Computed values

[DFT (r2SCAN)] trigonal Cs3Ag2CdF9 (P-3m1): net moment = 0.00 μB per atom
[r2SCAN+U] orthorhombic Na2AlVF7 (Imma): net moment = 0.00 μB per atom
[MS-B86bl] L10 NiFe (P4/mmm): net moment = 1.71 μB per atom [lab value: Fe0.5Ni0.5 (alloy, Fm-3m): saturation moment per atom = 1.56 μB (single crystal, 300 K, disordered, volume magnetization)]
[DFT (r2SCAN)] cubic CuAsF6 (copper(I) hexafluoroarsenate) (Fm-3m): net moment = 0.00 μB per atom
[hybrid DFT (HSE06)] orthorhombic WRhPt3Ni (Cmcm), (110) surface, 8.1 Å film: net moment = 0.34 μB per atom
[DFT (r2SCAN)] tetragonal MnNi12Sn3 (P4/mmm): net moment = 0.43 μB per atom
[DFT (r2SCAN)] ZnHfMoO6 (P-1): net moment = 0.00 μB per atom
[DFT (r2SCAN)] Y10Ga3As3 (P-62m): net moment = 0.08 μB per atom
[DFT (r2SCAN)] CoBe3 (Immm): net moment = 0.00 μB per atom
[DFT (r2SCAN)] monoclinic MgAl2SiO6 (C2/m): net moment = 0.00 μB per atom
[DFT (r2SCAN)] cubic Ti4CN3 (Pm-3m): net moment = 0.00 μB per atom
[DFT (r2SCAN)] orthorhombic LaY2Ru (Cmcm): net moment = 0.09 μB per atom